According to r2SCAN meta-GGA, Sr2Pd2Pt2P3 (I-4m2) has a unit-cell volume (Z = 2) of 340.6 Å³.
At the DFT (PBE) level, LiCu2PS4 (Pmn21) shows a unit-cell volume (Z = 2) of 293.4 Å³.
At the DFT (PBEsol) level, Pb3CdSnTe5 (Cm) (remark: doubtful: it relaxed to a cell whose proportions differ from the given one's by over 8%) shows a unit-cell volume of 631.3 Å³, a number of atoms in the cell of 20 and a volume per atom of 31.56 Å³.
At the r2SCAN+rVV10 level, InTiSeBr5 (Pc) shows a unit-cell volume of 463.7 Å³, a number of atoms in the cell of 16 and a volume per atom of 28.98 Å³.
According to HSE06 hybrid DFT, Pd3Te2Se2 (Cm) has a unit-cell volume (14 atoms) of 297.6 Å³.
According to DFT (PBEsol), AlGa3Sb3As (Pm) has a unit-cell volume of 216.9 Å³ and a number of formula units Z of 1.
According to r2SCAN+U, MnFeBO4 (Pnma) has a unit-cell volume (28 atoms) of 276.1 Å³.
At the HSE06 hybrid DFT level, La8Se3S9 (Pm) shows a unit-cell volume (20 atoms) of 514.9 Å³.
At the rev-vdW-DF2 level, NbMo2PtSe8 (P2/m) shows a unit-cell volume of 253.1 Å³, a number of formula units Z of 1 and a volume per atom of 21.09 Å³.
At the SOGGA level, Ca2CuZn6 (P-3m1) shows a unit-cell volume (9 atoms) of 156.1 Å³ and a volume per atom of 17.35 Å³.
At the r2SCAN meta-GGA level, La2Pt4Si3Sb (P-4m2) shows a unit-cell volume of 194.5 Å³ and a number of atoms in the cell of 10.
At the r2SCAN meta-GGA level, Y3RuO (Pnma) shows a unit-cell volume (Z = 4) of 404.8 Å³.
At the r2SCAN meta-GGA level, Sr2O(CN2) (R-3m) shows a unit-cell volume (hexagonal axes) of 303.8 Å³, a number of formula units Z of 3 and a volume per atom of 16.88 Å³.
At the DFT (PBE) level, cubic BSb shows a unit-cell volume of 148.8 Å³ and a number of atoms in the cell of 8.
According to r2SCANh, Ca2CuO3 (Immm) has a unit-cell volume of 148.3 Å³ and a number of atoms in the cell of 12.
According to r2SCAN meta-GGA, MnFe2Si (Pm-3m) (remark: not the ground state) has a unit-cell volume (Z = 4) of 173.0 Å³ and a volume per atom of 10.81 Å³.
At the r2SCAN meta-GGA level, ZrRuC (P-62m) shows a unit-cell volume of 113.7 Å³ and a number of atoms in the cell of 9.
According to BEEF-vdW, HgIn2PbBr4 (C2/m) has a unit-cell volume of 620.4 Å³, a number of atoms in the cell of 16 and a volume per atom of 38.77 Å³.
At the PBE+U level, Li2Mn2BiO6 (C2/m) shows a unit-cell volume of 275.0 Å³ and a number of atoms in the cell of 22.
At the PET-OMAD-S (machine-learned potential) level, AgCuS (Cmcm) shows a unit-cell volume of 211.2 Å³ and a number of atoms in the cell of 12.
At the DFT (PBEsol) level, Sn5Si3 (P1) shows a unit-cell volume of 204.4 Å³ and a number of atoms in the cell of 8.
At the DFT (PBE) level, SiO2 (Fd-3m) shows a unit-cell volume of 415.4 Å³ and a number of atoms in the cell of 24.
At the PBE0 level, dolomite CaMg(CO3)2 (R-3) shows a unit-cell volume (hexagonal axes, Z = 3) of 321.9 Å³.
According to r2SCAN meta-GGA, Cs4AuInSn3 (Cc) has a unit-cell volume (36 atoms) of 1570 Å³.
At the r2SCAN meta-GGA level, Ge9Si (R3m) shows a unit-cell volume (hexagonal axes) of 675.5 Å³ and a number of atoms in the cell of 30.
At the r2SCAN+rVV10 level, RuSi2 (Fm-3m) shows a unit-cell volume of 179.0 Å³ and a number of formula units Z of 4.
According to HSE06 hybrid DFT, Pd5Ni (C2/m) (remark: doubtful: the cell isn't fully relaxed) has a unit-cell volume of 175.7 Å³, a number of atoms in the cell of 12 and a volume per atom of 14.65 Å³.
According to PET-OMat-S (machine-learned potential), ZrTiV3Fe (R3m) has a unit-cell volume (hexagonal axes) of 272.3 Å³ and a number of atoms in the cell of 18.
According to r2SCAN meta-GGA, Mn2TiTaO6 (R3) has a unit-cell volume (hexagonal axes) of 339.9 Å³ and a number of atoms in the cell of 30.
According to r2SCAN meta-GGA, BaMgZn (C2/m) has a unit-cell volume of 385.1 Å³ and a number of formula units Z of 4.
According to rev-vdW-DF2, HfPtS4 (P1) has a unit-cell volume of 493.4 Å³ and a number of atoms in the cell of 24.
According to DFT (PBEsol), MgLa2ZrO6 (R-3) has a unit-cell volume (hexagonal axes, Z = 3) of 389.0 Å³.